First-principles data

macedonite (PbTiO$_3$), -0.75% [110] uniaxial strain
functional: PBEsol on HSE06 bands+SOC
hole mobility at 300 K (mean over directions): 59.40 cm²/(V s)
hole mobility at 300 K (along the stress): 73.63 cm²/(V s)
hole mobility at 300 K (across the stress, on average): 52.28 cm²/(V s)